| crystal | system | functional | result |
|---|---|---|---|
| alpha-KMo2O13P3 | - | HSE06 | sizes of the largest moments within atomic spheres (Mo) 0.41 μB |
| tau7-Al3Fe2Si3 | neutral vacant Fe site, lattice site 4e, (x, y, z) = (0.17, 0.12, 0.23), at the Fe-rich chemical potential | r²SCAN | unrelaxed formation energy 2.50 eV; change of net moment 0.0 μB |